Computed values

crystal, space group, system, functional, result
magnesium orthovanadate, No. 64, +1% isotropic strain within the (100) plane, DFT (PBEsol), lowest ω_opt(Γ) (< 0 if imaginary) 137.3 cm⁻¹; mean clamped-ion dielectric constant 3.785; static refractive index n(0) averaged over directions 1.945
Cs2 F6 Li1 N1, No. 225, at 6 GPa, HSE06 hybrid DFT, lowest ω_opt(Γ) (< 0 if imaginary) -428.4 cm⁻¹
Ga2Al3O8, C2/m, -, MACE-MPA-0 (machine-learned potential), lowest ω_opt(Γ) (< 0 if imaginary) 147.9 cm⁻¹
ordered Zr0.5Ti0.5W2Mo3, No. 12, at the lattice parameters of ZrTiV4Mo6, r2SCAN meta-GGA, lowest ω_opt(Γ) (< 0 if imaginary) 132.1 cm⁻¹
wolframite-type indium vanadate, No. 13, "(001) plane strained biaxially by +3%, remaining dimensions unchanged", r2SCAN meta-GGA, lowest ω_opt(Γ) (< 0 if imaginary) 56.51 cm⁻¹; mean clamped-ion dielectric constant 6.118; static refractive index n(0) averaged over directions 2.473
ScZrBi, P4/nmm, -, HSEsol, lowest ω_opt(Γ) (< 0 if imaginary) 68.28 cm⁻¹
Ir2 Ru1 W1, No. 40, -, DFT (PBEsol), lowest ω_opt(Γ) (< 0 if imaginary) 110.1 cm⁻¹; λe-ph 0.255; conduction-electron mean free path at 300 K 13.37 nm
Co1 Ir3, No. 221, at the lattice parameters of Ir3Rh, HSE12s, lowest ω_opt(Γ) (< 0 if imaginary) 121.0 cm⁻¹
Ge1 Li2 S2 Se2 Sr1, No. 5, -2% isotropic strain within the (001) plane, r2SCAN meta-GGA, lowest ω_opt(Γ) (< 0 if imaginary) 86.55 cm⁻¹; mean clamped-ion dielectric constant 4.977; static refractive index n(0) averaged over directions 2.231
In1 Sb2 Sc1 Te6, No. 44, -, DFT (PBEsol), lowest ω_opt(Γ) (< 0 if imaginary) 12.49 cm⁻¹
Ag3 Mg2 Ni1, No. 166, -, HSE06 hybrid DFT, lowest ω_opt(Γ) (< 0 if imaginary) -45.11 cm⁻¹
Mo3 S3 Se2 Te1, No. 156, -0.8% uniaxial strain parallel to [1-100], rVV10, lowest ω_opt(Γ) (< 0 if imaginary) 19.57 cm⁻¹
C12H12O4, No. 12, at 4.5 GPa, HSE06+D3(BJ), lowest ω_opt(Γ) (< 0 if imaginary) 34.07 cm⁻¹
β-hafnium molybdate, -, -1.5% uniaxial strain parallel to [100], DFT (PBEsol), lowest ω_opt(Γ) (< 0 if imaginary) 66.87 cm⁻¹
CuAu-ordered copper gallium selenide, -, -, SevenNet-l3i5 (machine-learned potential), lowest ω_opt(Γ) (< 0 if imaginary) 66.63 cm⁻¹
layered hexagonal MgMoN2, -, +4.5% isotropic strain within the (10-10) plane, HSE06 hybrid DFT, lowest ω_opt(Γ) (< 0 if imaginary) 96.55 cm⁻¹